Computed values

HSE06 hybrid DFT run on monoclinic Dy9F11S8 [#12] (remark: 4f levels left out) finished: calculated smallest direct gap = 2.20 eV
HSE06 hybrid DFT run on monoclinic AgKS2SeZr [#11] finished: calculated smallest direct gap = 1.17 eV, calculated band gap with SOC = 1.09 eV